crystal & symmetry & functional & result \\
\hline
K3AlZrBr10 & R3m, rhombohedral & r2SCAN & unit cell volume (hexagonal axes) 1875 Å³; number of formula units Z 3 \\
CrNi4 & I4/m, tetragonal & HSE06 & unit cell volume 104.3 Å³; number of atoms in the cell 10 \\
CaHfP & P4/nmm, tetragonal & PBEsol & unit cell volume (6 atoms) 126.2 Å³ \\
CuSi2P3 & Cc, monoclinic & r2SCAN & unit cell volume (Z = 4) 427.4 Å³; volume per atom 17.81 Å³ \\
Mg4CdZnO6 & C2/m, monoclinic & SevenNet-0+D3(BJ) (machine-learned potential) & unit cell volume 243.2 Å³; number of formula units Z 2 \\
indium selenide bromide & P2_1/m, monoclinic & vdW-DF3-opt1 & unit cell volume (Z = 2) 166.5 Å³; volume per atom 27.74 Å³ \\
Ba2MgBi2 & Ibam, orthorhombic & PBEsol & unit cell volume (Z = 4) 766.3 Å³ \\
Pt3Cu & P-6m2, hexagonal & PET-OMat-S (machine-learned potential) & unit cell volume (Z = 1) 59.36 Å³; volume per atom 14.84 Å³ \\
Na2NiO2 & Cmc2_1, orthorhombic & r²SCAN+U & unit cell volume (Z = 4) 232.2 Å³; volume per atom 11.61 Å³ \\
double perovskite barium magnesium tungstate & - & r²SCAN0 & unit cell volume (40 atoms) 525.6 Å³; volume per atom 13.14 Å³ \\
Mg2Zn6S5Se3 & P3m1, trigonal & r2SCAN & unit cell volume 344.1 Å³; number of atoms in the cell 16; volume per atom 21.51 Å³ \\
IrCu & P4/nmm, tetragonal & LAK & unit cell volume (Z = 2) 54.12 Å³ \\
InGaAl2P4 & R3m, rhombohedral & SevenNet-l3i5 (machine-learned potential) & unit cell volume (hexagonal axes, 24 atoms) 529.3 Å³ \\
LaScSi & I4/mmm, tetragonal & r2SCAN & unit cell volume 306.3 Å³; number of formula units Z 4; volume per atom 25.53 Å³ \\
Pb2BiNbO6 & C2/m, monoclinic & MACE-MPA-0 (machine-learned potential) & unit cell volume 311.1 Å³; number of atoms in the cell 20; volume per atom 15.56 Å³ \\
BaCuAgSb2 & P4/nmm, tetragonal & r²SCAN+rVV10 & unit cell volume 248.0 Å³; number of atoms in the cell 10 \\
hexagonal YH3O3 & P63/m & r2SCAN & unit cell volume (Z = 2) 120.1 Å³ \\
Na2AcYSe4 & P2/m & SevenNet-0 (machine-learned potential) & unit cell volume (Z = 1) 229.7 Å³ \\
Co4Sn6Te3S3 & R3, rhombohedral & r2SCAN & unit cell volume (hexagonal axes, 96 atoms) 2056 Å³ \\
ZrS3 & P21/m & r²SCAN+rVV10 & unit cell volume (Z = 2) 167.4 Å³ \\
Co2WAl3 & P-4m2, tetragonal & MACE-MPA-0 (machine-learned potential) & unit cell volume 91.01 Å³; number of formula units Z 1 \\
Rh6PdCu & C2 & PET-OMAD-S (machine-learned potential) & unit cell volume (48 atoms) 642.1 Å³ \\
Li2AuBr & Fm-3m, cubic & vdW-DF-cx & unit cell volume 300.7 Å³; number of atoms in the cell 16 \\
Cs2PtF2Br2 & Pmm2, orthorhombic & HSE06 & unit cell volume (Z = 1) 230.7 Å³; volume per atom 32.96 Å³ \\